First-principles data

α-AsMn
functional: r2SCAN+D4
unit-cell volume (4 atoms): 68.40 Å³

HgNa2Te in Fm-3m
functional: PET-OMat-S (machine-learned potential)
cell volume V: 451.7 Å³
number of atoms in the cell: 16

PdSeTe in Pca21
functional: PET-OMAD-S (machine-learned potential)
volume of the conventional unit cell: 257.7 Å³
number of formula units Z: 4
volume per atom: 21.47 Å³

AsBr2SbSn4 in P2/m
functional: hybrid DFT (HSE06)
volume of the conventional unit cell (Z = 1): 242.3 Å³

As2GeZn in P-4m2
functional: DFT (PBE)
unit cell volume: 93.90 Å³
number of atoms in the cell: 4

Ba3N2OZn in P4/mmm
functional: r2SCAN+rVV10
unit cell volume (7 atoms): 152.3 Å³

Cu2O6Se in P-1
functional: r2SCAN+U
unit-cell volume (Z = 2): 214.4 Å³
volume per atom: 11.91 Å³

FeO4V in F-43m
functional: DFT (r2SCAN)
cell volume: 549.8 Å³
number of formula units Z: 4

ReRh in Pnma
functional: DFT (r2SCAN)
unit cell volume: 112.4 Å³
number of atoms in the cell: 8

C6Si5W in C222
functional: hybrid DFT (HSE06)
unit cell volume: 260.6 Å³
number of formula units Z: 2

GdO3Sb in Pnma
functional: DFT (r2SCAN)
volume of the unit cell: 307.6 Å³
number of atoms in the cell: 20

C18H12P4 in P-1
functional: PET-OMat-S+D3(BJ) (machine-learned potential)
volume of the unit cell: 420.6 Å³
number of atoms in the cell: 34

C4HfTa3 in Cmmm
functional: DFT (PBEsol)
unit cell volume (16 atoms): 179.4 Å³
volume per atom: 11.21 Å³

CuTa in P4/nmm
functional: DFT (PBEsol)
unit cell volume: 58.43 Å³
number of formula units Z: 2

CsLaO2 in R3m
functional: DFT (PBEsol)
volume of the unit cell (hexagonal axes, Z = 3): 247.2 Å³

Ge2Te3 in R-3
functional: HSE06+D3
unit cell volume (hexagonal axes): 932.1 Å³
number of formula units Z: 6
volume per atom: 31.07 Å³

Hf3N2Zr in C2/m
functional: DFT (r2SCAN)
unit cell volume: 376.8 Å³
number of formula units Z: 4

Sr4Zn in Pm-3m
functional: DFT (PBEsol)
unit cell volume (Z = 1): 235.0 Å³

wurtzite ILi
functional: PET-OMAD-S (machine-learned potential)
unit-cell volume: 127.1 Å³
number of formula units Z: 2

AlIn4S6 in Cc
functional: r2SCAN+rVV10
unit cell volume: 1114 Å³
number of formula units Z: 4

CaHfN2 in R-3m
functional: DFT (r2SCAN)
unit cell volume (hexagonal axes, Z = 3): 156.0 Å³

AlFe6Ta in P4/mmm
functional: PET-OMat-S (machine-learned potential)
unit-cell volume (8 atoms): 99.71 Å³

CaPPt in Pmc21
functional: DFT (r2SCAN)
unit-cell volume (Z = 4): 236.7 Å³

La3Zn3As3N2 in P21/m
functional: r2SCAN+rVV10
unit-cell volume: 907.7 Å³
number of formula units Z: 4